DFT results

* trigonal Ta3V8Sn in P3m1: DFT (r2SCAN) (ρλ)_max (worst transport axis) 42.0 ×10⁻¹⁶ Ω m²